Calculated properties

orthorhombic YNiB2 in Pnma, no. 62
functional: r²SCAN
volume of the conventional unit cell (Z = 4): 187.0 Å³
volume per atom: 11.69 Å³

cubic Ba2BiTaO6 in Fm-3m
functional: PET-MAD-S 1.6 (machine-learned potential)
unit cell volume (Z = 4): 635.5 Å³